SnMgO2 [P4mm] was studied in LDA, where its unit cell volume equals 67.29 Å³ and its number of atoms in the cell equals 4.
NaAgCdS2 [P3m1] was studied in AM05, where its unit cell volume equals 106.0 Å³, its number of atoms in the cell equals 5 and its volume per atom equals 21.20 Å³.
Within GGA-PBEsol, Tl$_{2}$BrCl [P4/mmm, No. 123] is found to have a unit cell volume of 133.9 Å³ and a number of formula units Z of 1.
Mo$_{4}$GeSn$_{3}$ [P-43m, No. 215] was studied in GGA-PBEsol, where its unit cell volume equals 218.6 Å³, its number of atoms in the cell equals 8 and its volume per atom equals 27.33 Å³.